Computed values

With optPBE-vdW, we obtain for GaBP2 (space group P-4m2) (uniaxial [001] strain of +1%) an energy relative to the unstrained structure of 0.894 meV/atom and a σ (uniaxial, tension positive) of 1.820 GPa.